{"formula": "fluorite-type SnO2", "sg": "Fm-3m, #225", "xc": "r2SCAN", "conventional cell volume (12 atoms) [Å³]": 130.9, "volume per atom [Å³]": 10.91}
{"formula": "LaRuIrB2", "sg": "I-4m2", "xc": "PBEsol", "conventional cell volume [Å³]": 153.4, "number of formula units Z": 2}
{"formula": "La2Rh2In", "sg": "P4/mbm", "xc": "r2SCAN", "unit-cell volume [Å³]": 233.9, "number of atoms in the cell": 10, "volume per atom [Å³]": 23.39}
{"formula": "tantalum niobium tungsten oxide (Ta2NbWO8)", "sg": "P2/m, #10", "xc": "PET-MAD-S 1.6 (machine-learned potential)", "cell volume V [Å³]": 138.8, "number of formula units Z": 1}